Compound & Space group & Theory & Remark & Result \\
\hline
Fr2MoCuI6 & Fm-3m & HSE06 & not the ground state & volume of the conventional unit cell (Z = 4) 1552 Å³ \\
Ba3InN & Imma & rev-vdW-DF2 & - & volume of the conventional unit cell (Z = 4) 675.6 Å³ \\
In4P2AsSb & P-42m & PBEsol & - & volume of the conventional unit cell 226.3 Å³; number of formula units Z 1; volume per atom 28.29 Å³ \\
Ti4SiAsN2 & P-6m2 & r2SCAN & - & volume of the conventional unit cell (8 atoms) 100.7 Å³ \\